DFT results

S10Sn2Ti2Zr (C2/m, monoclinic), two-dimensional structure, 2 layers thick | SOGGA | computed Eg (direct): 0.806 eV
KSSeY (R3m, rhombohedral) | HSE06 | computed Eg (direct): 3.775 eV
Sr4PBiO (I4mm) | DD-r2SCANH | computed Eg (direct): 2.137 eV
cubic stannous telluride, uniaxial strain ε = -1.6% along [001] | TASK | computed Eg (direct): 0.363 eV; vs expt.: unstrained SnTe (NaCl type, Fm-3m): band gap 0.18 eV (at L)